[r2SCAN] Bi6HfO16P2 (space group C2, #5), hole trapped by its own lattice distortion: trapping energy = 0.53 eV, level above valence band = 1.37 eV, distortion energy = 0.84 eV, hopping barrier = 0.53 eV
[r2SCAN] CaSnO3 (space group Pnma), self-trapped hole: trapping energy = 0.58 eV, level above valence band = 1.68 eV, distortion energy = 1.10 eV, hopping barrier = 0.07 eV
[r2SCAN+rVV10] BiS3Sc (space group P21/m, #11), hole trapped by its own lattice distortion (remark: no self-trapped carrier was found): trapping energy = 0.00 eV
[r2SCAN] MgSnO3 (space group R3c), self-trapped electron (remark: no self-trapped carrier was found): trapping energy = 0.00 eV
[r2SCAN+rVV10] As2Mg2Sr (space group P-3m1, #164), self-localized electron (remark: no self-trapped carrier was found): trapping energy = 0.00 eV
[r2SCAN] MnAlSi (space group I4mm), self-trapped hole (remark: no self-trapped carrier was found): trapping energy = 0.00 eV
[r2SCAN] cubic ZnIn2S4 (space group Fd-3m), self-trapped electron (remark: no self-trapped carrier was found): trapping energy = 0.00 eV
[r2SCAN] Hf7ZrO16 (space group P1), self-trapped hole: trapping energy = 0.54 eV, level above valence band = 1.60 eV, distortion energy = 1.06 eV
[r2SCAN+rVV10] Sb2Se3 (space group C2/m, #12), hole trapped by its own lattice distortion (remark: no self-trapped carrier was found): trapping energy = 0.00 eV
[r2SCAN] CdZn4Se4S (space group Imm2), self-trapped electron (remark: no self-trapped carrier was found): trapping energy = 0.00 eV
[r2SCAN] Cs3IO5 (space group Cmcm), self-trapped hole: trapping energy = 0.91 eV, level above valence band = 2.25 eV, distortion energy = 1.34 eV
[r2SCAN] GeMg2O4 (space group Pnma, #62), hole trapped by its own lattice distortion: trapping energy = 0.74 eV, level above valence band = 2.05 eV, distortion energy = 1.31 eV, hopping barrier = 0.28 eV
[r2SCAN+rVV10] Cl2NbSe2 (space group P-1, #2), hole trapped by its own lattice distortion: trapping energy = 0.13 eV, level above valence band = 0.45 eV, distortion energy = 0.32 eV
[r2SCAN+rVV10] Janus SnSeS (space group P3m1), self-trapped hole: trapping energy = 0.06 eV, level above valence band = 0.50 eV, distortion energy = 0.44 eV
[r2SCAN] Na6CdCl8 (space group Fm-3m), self-trapped hole: trapping energy = 0.76 eV, level above valence band = 2.57 eV, distortion energy = 1.81 eV
[r2SCAN] O6Sr2TaY (space group P21/c, #14), hole trapped by its own lattice distortion: trapping energy = 0.72 eV, level above valence band = 1.89 eV, distortion energy = 1.17 eV, hopping barrier = 0.33 eV
[r2SCAN] cubic Ge2In2O7, hole trapped by its own lattice distortion: trapping energy = 0.65 eV, level above valence band = 2.16 eV, distortion energy = 1.51 eV
[r2SCAN+rVV10] C11H10O3 (space group P21), self-trapped electron (remark: the carrier may be free): trapping energy = 0.10 eV, level below conduction band = 0.41 eV, distortion energy = 0.31 eV
[r2SCAN+rVV10] Sn(PF6)F (space group P1), self-trapped hole: trapping energy = 1.52 eV, level above valence band = 3.73 eV, distortion energy = 2.21 eV, hopping barrier = 0.78 eV
[r2SCAN] CN4Si2 (space group Aea2, #41), self-localized electron: trapping energy = 1.38 eV, level below conduction band = 3.49 eV, distortion energy = 2.11 eV, hopping barrier = 1.04 eV
[r2SCAN] RuTe2 (space group Pa-3, #205), self-localized electron (remark: no self-trapped carrier was found): trapping energy = 0.00 eV
[r2SCAN+rVV10] SSe2 (space group C2, #5), hole trapped by its own lattice distortion (remark: no self-trapped carrier was found): trapping energy = 0.00 eV
[r2SCAN] Ag2GaS4Y (space group P1, #1), hole trapped by its own lattice distortion: trapping energy = 0.15 eV, level above valence band = 0.57 eV, distortion energy = 0.42 eV
[r2SCAN] Ba2ZnSi2O7 (space group C2/c), self-trapped hole: trapping energy = 0.57 eV, level above valence band = 1.67 eV, distortion energy = 1.10 eV